Task: estimate the MACE-MPA-0 (machine-learned potential) result for HfRuRhIn in #215.
Answer: conventional cell volume (Z = 4) 269.6 Å³ and volume per atom 16.85 Å³

Q: What does r2SCAN+rVV10 give for BiPaO4 in #166?
A: The conventional cell volume (hexagonal axes, Z = 3) is 246.6 Å³.

Q: What does r2SCAN+rVV10 give for La3Bi2S in #164?
A: The conventional cell volume (Z = 1) is 194.2 Å³.

Task: estimate the PBEsol result for SnGeSi in #8.
Answer: conventional cell volume 303.5 Å³ and number of atoms in the cell 12

Q: What does r2SCAN give for LaY2Ge4 in #71?
A: The conventional cell volume is 324.2 Å³, the number of formula units Z is 2 and the volume per atom is 23.16 Å³.

Q: What does LDA give for ordered LiTa0.5Nb0.5O3 in #5?
A: The conventional cell volume (20 atoms) is 228.2 Å³.

Task: estimate the r2SCAN result for La4Zn4InSn3 in #6.
Answer: conventional cell volume (12 atoms) 307.1 Å³ and volume per atom 25.59 Å³

Q: What does PBEsol+SOC give for K2H2Te in #15?
A: The conventional cell volume (20 atoms) is 530.2 Å³.

Q: What does r2SCANh+SOC give for BaSrSe2O6 in #148?
A: The conventional cell volume (hexagonal axes) is 536.1 Å³ and the number of formula units Z is 3.

Q: What does PET-MAD-S 1.6 (machine-learned potential) give for zinc-blende InSb?
A: The conventional cell volume is 279.8 Å³, the number of atoms in the cell is 8 and the volume per atom is 34.98 Å³.

Task: estimate the rVV10 result for Ti2PdZn in #123.
Answer: conventional cell volume (4 atoms) 63.71 Å³

Q: What does PBEsol give for ordered Ga0.625Al0.375N in #156?
A: The conventional cell volume is 176.4 Å³ and the number of atoms in the cell is 16.

Task: estimate the MEAM (force field) result for TiNi4Al5 in P4/mmm (remark: doubtful: it relaxed to a cell whose proportions differ from the given one's by over 8%).
Answer: conventional cell volume (Z = 1) 129.5 Å³

Q: What does PBEsol give for SbNbO4 in #65?
A: The conventional cell volume is 159.6 Å³, the number of formula units Z is 2 and the volume per atom is 13.30 Å³.

Task: estimate the r2SCAN result for Li2Mg5Ti3O5N3F2 in #123.
Answer: conventional cell volume (20 atoms) 183.8 Å³

Q: What does PBEsol give for Li3Tl2Br5 in #12?
A: The conventional cell volume is 532.4 Å³, the number of atoms in the cell is 20 and the volume per atom is 26.62 Å³.

Q: What does LDA give for HfCl4 in P2/c?
A: The conventional cell volume (Z = 2) is 232.3 Å³ and the volume per atom is 23.23 Å³.

Q: What does LDA give for Sc2ZrMg in #25?
A: The conventional cell volume (Z = 1) is 87.07 Å³ and the volume per atom is 21.77 Å³.

Q: What does GFN1-xTB (tight binding) give for ordered PbTe0.25Se0.75 in #221?
A: The conventional cell volume is 217.8 Å³ and the number of atoms in the cell is 8.

Q: What does PET-OMat-S (machine-learned potential) give for Ta2AuMg in #123?
A: The conventional cell volume is 73.09 Å³ and the number of atoms in the cell is 4.

Q: What does PBE+U give for Sr3MgCrO6 in #15?
A: The conventional cell volume (44 atoms) is 597.1 Å³.

Q: What does r2SCAN give for Eu4ZrN4 in #166?
A: The conventional cell volume (hexagonal axes, Z = 3) is 480.1 Å³ and the volume per atom is 17.78 Å³.

Task: estimate the PBEsol result for ε-Ag3Sn in #59.
Answer: conventional cell volume 145.3 Å³ and number of formula units Z 2

Task: estimate the r2SCAN result for SrCuScF6 in #4.
Answer: conventional cell volume 491.8 Å³, number of formula units Z 4 and volume per atom 13.66 Å³

Task: estimate the PBE result for LiSbSe2 in P3m1.
Answer: conventional cell volume (Z = 1) 119.6 Å³ and volume per atom 29.91 Å³

Q: What does LDA give for antifluorite Rb2O in #225?
A: The conventional cell volume (12 atoms) is 281.3 Å³.

Q: What does r2SCAN+rVV10 give for Bi2IBr in #12?
A: The conventional cell volume is 596.5 Å³, the number of formula units Z is 4 and the volume per atom is 37.28 Å³.

Q: What does LDA give for Ni7Cu in #225?
A: The conventional cell volume (32 atoms) is 324.7 Å³ and the volume per atom is 10.15 Å³.

Task: estimate the r2SCAN result for Sc4PtCo2Ga in R-3m.
Answer: conventional cell volume (hexagonal axes) 409.2 Å³, number of atoms in the cell 24 and volume per atom 17.05 Å³

Q: What does PET-OMat-S (machine-learned potential) give for Ba2CdBi2 in #36?
A: The conventional cell volume (20 atoms) is 827.4 Å³ and the volume per atom is 41.37 Å³.

Q: What does r2SCAN+D4 give for HgAs2 in #164?
A: The conventional cell volume (Z = 1) is 82.11 Å³.

Q: What does LDA give for rock-salt CsBr in Fm-3m?
A: The conventional cell volume (8 atoms) is 352.4 Å³ and the volume per atom is 44.05 Å³.